Calculated properties

At the r2SCAN level, Ta8Mn (space group I4/mmm) shows a Fermi-level density of states of 1.10 per eV per atom.
At the r2SCAN level, V6CrMn2 (space group C2/m) shows a Fermi-level density of states of 0.93 per eV per atom.
At the r2SCAN level, V2MoMn3 (space group P4/mmm) shows a Fermi-level density of states of 0.81 per eV per atom.
According to r2SCAN+rVV10, NdYbSe3 (space group Cmcm) has a Fermi-level density of states of 0.31 per eV per atom.
At the r2SCAN level, TiFeAs (space group P4/nmm) shows a Fermi-level density of states of 0.26 per eV per atom.
According to r2SCAN, Zr3MoAl8 (space group R3m) has a Fermi-level density of states of 0.36 per eV per atom.
According to r2SCAN, BaAu2Zn3 (space group P6/mmm) has a Fermi-level density of states of 0.45 per eV per atom.
At the r2SCAN level, HfPtZn (space group P-62m) shows a Fermi-level density of states of 0.50 per eV per atom.
At the r2SCAN level, Sr2Ni3RhSb4 (space group P-4m2) shows a Fermi-level density of states of 0.63 per eV per atom.
At the r2SCAN+rVV10 level, InTa2Se4 (space group Imm2) shows a Fermi-level density of states of 0.37 per eV per atom.
According to r2SCAN, Hf2MnAg (space group P4/mmm) has a Fermi-level density of states of 0.61 per eV per atom.
At the r2SCAN level, Hf3In (space group I4/mmm) shows a Fermi-level density of states of 0.74 per eV per atom.